Compound & Space group & Theory & CIE L* & a* (CIELAB colour) & Yellowness (b*) & C*$_{ab}$ \\
\hline
Ca$_4$ScSe$_5$ & I4/mmm & r²SCAN+rVV10 & 45 & 0.00 & -9 & 9 \\